Simulation summary

BaZn2Ge2 (I4/mmm) / r2SCAN / position of the reflectivity dip: 420 nm / R at the reflectance dip: 48 %
CrTeSe (P21/m) / r2SCAN / bandwidth of spin-wave excitations: 156 meV
glassy Si0.5Li0.23Al0.15Sr0.12O1.46 / r2SCAN+rVV10 (remark: a learned potential made the glass; this method failed its lab check; its conductivities tend to be low) / κAF at 600 K: 1.06 W/(m·K)
FeNiAs(111) surface (Pm) / r2SCAN / specific surface energy: 0.96 J m-2
CaSc2ZrO6 (R3) / r2SCAN / effective mass of electrons: 4.60 m_e
RuPdGe2 (P4/mmm) / MACE-MPA-0 (machine-learned potential) / volume per atom: 14.8 Å³/atom
Sn2AsSe (I41/amd) / r2SCAN+rVV10 / Fermi-level DOS projected onto Sn 5s orbitals (per eV per Sn atom): 0.16 / Fermi-level DOS projected onto Sn 5p orbitals (per eV per Sn atom): 0.19 / Fermi-level DOS projected onto As 4s orbitals (per eV per As atom): 0.033 / Fermi-level DOS projected onto As 4p orbitals (per eV per As atom): 0.38 / Fermi-level DOS projected onto Se 4p orbitals (per eV per Se atom): 0.23
TiIrSi (P-6m2) / r2SCAN / near-Fermi-level density of states (DOS, window half-width ≈ 0.4 eV): 0.645 states/eV per atom / modulus of rigidity (Hill average): 87.15 GPa / VRH Young's modulus: 231.2 GPa / elastic modulus C11: 404.3 GPa / elastic modulus C12: 256.5 GPa / elastic modulus C13: 96.04 GPa
AlCo3 (R-3m) / PBEsol / formation enthalpy: -0.20 eV atom⁻¹
ZnC2O4 (P21/c) / r2SCAN / ⟨q_Bader⟩(Zn): 1.43 e / ⟨q_Bader⟩(C): 1.78 e / ⟨q_Bader⟩(O): -1.25 e
WAl4 (I4/m) / r2SCAN / out-of-plane (c-axis) ρλ product: 16.87 10⁻¹⁶ Ω m²
RuIrNi3Al5 (P4mm), +3% biaxial strain in the (001) plane, other dimensions held / rMS-RPBEl / near-Fermi-level density of states (DOS, window half-width ≈ 0.2 eV): 0.407 states/eV per atom
InGa3AsBi3 (R3m), on the lattice of InGa3AsSb3 / OFR2 / near-Fermi-level density of states (DOS, window half-width ≈ 0.2 eV): 0.105 states/eV per atom
magnesite (magnesium carbonate), point defect Cu_i, in the growth that favours it most / r2SCAN with HSE06 band edges (remark: further charges may be stable) / formation energy with the Fermi level at midgap: 4.26 eV
CsPbTeF (P-6m2) / HSE06 / calculated smallest direct gap: 1.80 eV
SrYAgTe2S (Cmcm), hole carriers / r2SCAN + spin-orbit coupling (remark: The undoped crystal's own electrons and holes change the coefficient by 10 μV/K or more up to 10¹⁸ per cm³ at 900 K, and the second set's often at heavier doping and lower temperature too. Those values hang on the gap, and on giving electrons and holes the same relaxation time. r2SCAN usually makes a gap too narrow. HSE06 gives these bands a gap of 1.39 eV) / maximum PF/τ at 300 K: 7.3 ×10¹⁰ W/(m K² s) / maximum PF/τ at 600 K: 17 ×10¹⁰ W/(m K² s) / maximum PF/τ at 900 K: 26 ×10¹⁰ W/(m K² s)